Simulation summary

## B2Ca2FeRu (P-4m2)
r²SCAN+rVV10 results
principal EFG component V_zz at the Ru site: 11.4 ×10²¹ V/m²
ruthenium electric field gradient (EFG) asymmetry parameter: 0.00
absolute value of the nuclear quadrupole coupling constant of ruthenium: 127 MHz
highest Ru NQR frequency: 38.1 MHz
principal EFG component V_zz at the B site: 1.18 ×10²¹ V/m²
boron electric field gradient (EFG) asymmetry parameter: 0.24

## AgBO6Si2 (C2/c)
r2SCAN meta-GGA results
principal EFG component V_zz at the Ag site: -14.7 ×10²¹ V/m²
silver electric field gradient (EFG) asymmetry parameter: 0.75
principal EFG component V_zz at the Si site: -1.50 ×10²¹ V/m²
silicon electric field gradient (EFG) asymmetry parameter: 0.21
principal EFG component V_zz at the B site: 0.35 ×10²¹ V/m²
boron electric field gradient (EFG) asymmetry parameter: 0.78

## BaEr2O5Zn (Pnma)
r2SCAN meta-GGA results
principal EFG component V_zz at the Ba site: 11.3 ×10²¹ V/m²
barium electric field gradient (EFG) asymmetry parameter: 0.17
absolute value of the nuclear quadrupole coupling constant of barium: 64.6 MHz
highest Ba NQR frequency: 32.4 MHz
principal EFG component V_zz at the Zn site: 4.84 ×10²¹ V/m²
zinc electric field gradient (EFG) asymmetry parameter: 0.11

## melilite-type Ba2FeGe2O7
r²SCAN+U results
principal EFG component V_zz at the Ge site: 8.91 ×10²¹ V/m²
germanium electric field gradient (EFG) asymmetry parameter: 0.65
absolute value of the nuclear quadrupole coupling constant of germanium: 42.2 MHz
highest Ge NQR frequency: 6.79 MHz

## H6Ir2MgTh (R-3m)
r2SCAN meta-GGA results
principal EFG component V_zz at the Th site: -26.0 ×10²¹ V/m²
thorium electric field gradient (EFG) asymmetry parameter: 0.00
absolute value of the nuclear quadrupole coupling constant of thorium: 1952 MHz
highest Th NQR frequency: 586 MHz
principal EFG component V_zz at the Mg site: 2.37 ×10²¹ V/m²
magnesium electric field gradient (EFG) asymmetry parameter: 0.00

## MgIrIn2 (Cmcm)
r2SCAN meta-GGA results
principal EFG component V_zz at the Mg site: -2.61 ×10²¹ V/m²
magnesium electric field gradient (EFG) asymmetry parameter: 0.98
absolute value of the nuclear quadrupole coupling constant of magnesium: 12.6 MHz
highest Mg NQR frequency: 3.33 MHz
principal EFG component V_zz at the In site: 9.54 ×10²¹ V/m²
indium electric field gradient (EFG) asymmetry parameter: 0.83

## Cd4Pt2Sr (P4_2/mnm)
r2SCAN meta-GGA results
principal EFG component V_zz at the Sr site: -2.48 ×10²¹ V/m²
strontium electric field gradient (EFG) asymmetry parameter: 0.84
absolute value of the nuclear quadrupole coupling constant of strontium: 18.3 MHz
highest Sr NQR frequency: 2.86 MHz
principal EFG component V_zz at the Cd site: 11.8 ×10²¹ V/m²
cadmium electric field gradient (EFG) asymmetry parameter: 0.45

## CsN2O6Tl (C2/c)
r2SCAN meta-GGA results
principal EFG component V_zz at the Cs site: -3.50 ×10²¹ V/m²
cesium electric field gradient (EFG) asymmetry parameter: 0.60
absolute value of the nuclear quadrupole coupling constant of cesium: 0.290 MHz
highest Cs NQR frequency: 0.060 MHz
principal EFG component V_zz at the Tl site: -3.77 ×10²¹ V/m²
thallium electric field gradient (EFG) asymmetry parameter: 0.70

## BaGa2Pd2Sr (P-3m1)
r2SCAN meta-GGA results
principal EFG component V_zz at the Ba site: -12.6 ×10²¹ V/m²
barium electric field gradient (EFG) asymmetry parameter: 0.00
absolute value of the nuclear quadrupole coupling constant of barium: 71.9 MHz
highest Ba NQR frequency: 36.0 MHz
principal EFG component V_zz at the Sr site: -3.89 ×10²¹ V/m²
strontium electric field gradient (EFG) asymmetry parameter: 0.00

## Ca2CuPd2 (Immm)
r2SCAN meta-GGA results
principal EFG component V_zz at the Ca site: -2.05 ×10²¹ V/m²
calcium electric field gradient (EFG) asymmetry parameter: 0.95
absolute value of the nuclear quadrupole coupling constant of calcium: 2.02 MHz
highest Ca NQR frequency: 0.391 MHz
principal EFG component V_zz at the Pd site: 12.5 ×10²¹ V/m²
palladium electric field gradient (EFG) asymmetry parameter: 0.96

## Sc2NiPdC (P4/mmm)
r2SCAN meta-GGA results
principal EFG component V_zz at the Sc site: -7.88 ×10²¹ V/m²
scandium electric field gradient (EFG) asymmetry parameter: 0.08
absolute value of the nuclear quadrupole coupling constant of scandium: 41.9 MHz
highest Sc NQR frequency: 8.98 MHz
principal EFG component V_zz at the Ni site: -6.70 ×10²¹ V/m²
nickel electric field gradient (EFG) asymmetry parameter: 0.00

## AgMn2Pt9 (P4/mmm)
r2SCAN meta-GGA results
principal EFG component V_zz at the Mn site: -0.34 ×10²¹ V/m²
manganese electric field gradient (EFG) asymmetry parameter: 0.00
absolute value of the nuclear quadrupole coupling constant of manganese: 2.72 MHz
highest Mn NQR frequency: 0.816 MHz
principal EFG component V_zz at the Ag site: 1.18 ×10²¹ V/m²
silver electric field gradient (EFG) asymmetry parameter: 0.00

## GeZnZr (I4/mmm)
r2SCAN meta-GGA results
principal EFG component V_zz at the Zr site: -0.37 ×10²¹ V/m²
zirconium electric field gradient (EFG) asymmetry parameter: 0.00
absolute value of the nuclear quadrupole coupling constant of zirconium: 1.58 MHz
highest Zr NQR frequency: 0.474 MHz
principal EFG component V_zz at the Zn site: 2.66 ×10²¹ V/m²
zinc electric field gradient (EFG) asymmetry parameter: 0.15

## Ti2Cu3Ga3 (Pmmm)
r2SCAN meta-GGA results
principal EFG component V_zz at the Ti site: -0.45 ×10²¹ V/m²
titanium electric field gradient (EFG) asymmetry parameter: 0.68
absolute value of the nuclear quadrupole coupling constant of titanium: 2.70 MHz
highest Ti NQR frequency: 0.550 MHz

## Ag2NaO4P (I-42m)
r2SCAN meta-GGA results
principal EFG component V_zz at the Na site: -1.71 ×10²¹ V/m²
sodium electric field gradient (EFG) asymmetry parameter: 0.00
absolute value of the nuclear quadrupole coupling constant of sodium: 4.31 MHz
highest Na NQR frequency: 2.15 MHz
principal EFG component V_zz at the Ag site: 15.4 ×10²¹ V/m²
silver electric field gradient (EFG) asymmetry parameter: 0.00

## AsRb2SbSn2 (P3m1)
r²SCAN+rVV10 results
principal EFG component V_zz at the Sb site: -10.2 ×10²¹ V/m²
antimony electric field gradient (EFG) asymmetry parameter: 0.00
absolute value of the nuclear quadrupole coupling constant of antimony: 134 MHz
highest Sb NQR frequency: 40.2 MHz
principal EFG component V_zz at the As site: -11.5 ×10²¹ V/m²
arsenic electric field gradient (EFG) asymmetry parameter: 0.00

## Cu3KSe5Tm2 (Cmcm)
r2SCAN meta-GGA results
principal EFG component V_zz at the K site: 1.02 ×10²¹ V/m²
potassium electric field gradient (EFG) asymmetry parameter: 0.67
absolute value of the nuclear quadrupole coupling constant of potassium: 1.48 MHz
highest K NQR frequency: 0.794 MHz

## Ca2Cu3Zn4 (Fmmm)
r2SCAN meta-GGA results
principal EFG component V_zz at the Ca site: -0.25 ×10²¹ V/m²
calcium electric field gradient (EFG) asymmetry parameter: 0.35
absolute value of the nuclear quadrupole coupling constant of calcium: 0.248 MHz
highest Ca NQR frequency: 0.053 MHz
principal EFG component V_zz at the Zn site: -2.79 ×10²¹ V/m²
zinc electric field gradient (EFG) asymmetry parameter: 0.91

## In2LaNi4Y2 (C2/m)
r2SCAN meta-GGA results
principal EFG component V_zz at the La site: -3.12 ×10²¹ V/m²
lanthanum electric field gradient (EFG) asymmetry parameter: 0.49
absolute value of the nuclear quadrupole coupling constant of lanthanum: 15.5 MHz
highest La NQR frequency: 3.25 MHz
principal EFG component V_zz at the Y site: 3.54 ×10²¹ V/m²
yttrium electric field gradient (EFG) asymmetry parameter: 0.41

## BiC2GaHf4 (P-6m2)
r2SCAN meta-GGA results
principal EFG component V_zz at the Ga site: -17.7 ×10²¹ V/m²
gallium electric field gradient (EFG) asymmetry parameter: 0.00
absolute value of the nuclear quadrupole coupling constant of gallium: 73.2 MHz
highest Ga NQR frequency: 36.6 MHz
principal EFG component V_zz at the C site: 0.18 ×10²¹ V/m²
carbon electric field gradient (EFG) asymmetry parameter: 0.00

## HfCu4ZnAl2 (R-3m)
r2SCAN meta-GGA results
principal EFG component V_zz at the Hf site: -12.3 ×10²¹ V/m²
hafnium electric field gradient (EFG) asymmetry parameter: 0.00
absolute value of the nuclear quadrupole coupling constant of hafnium: 1000 MHz
highest Hf NQR frequency: 214 MHz
principal EFG component V_zz at the Zn site: 0.65 ×10²¹ V/m²
zinc electric field gradient (EFG) asymmetry parameter: 0.00

## O6Pd2Rb3 (R-3)
r2SCAN meta-GGA results
principal EFG component V_zz at the Rb site: -6.15 ×10²¹ V/m²
rubidium electric field gradient (EFG) asymmetry parameter: 0.95
absolute value of the nuclear quadrupole coupling constant of rubidium: 19.8 MHz
highest Rb NQR frequency: 11.3 MHz

## InRu2Si (P4/mmm)
r2SCAN meta-GGA results
principal EFG component V_zz at the Ru site: 2.64 ×10²¹ V/m²
ruthenium electric field gradient (EFG) asymmetry parameter: 0.00
absolute value of the nuclear quadrupole coupling constant of ruthenium: 29.4 MHz
highest Ru NQR frequency: 8.81 MHz
principal EFG component V_zz at the In site: 0.75 ×10²¹ V/m²
indium electric field gradient (EFG) asymmetry parameter: 0.00

## FeSi4Y2 (Amm2)
r2SCAN meta-GGA results
principal EFG component V_zz at the Fe site: -2.88 ×10²¹ V/m²
iron electric field gradient (EFG) asymmetry parameter: 0.78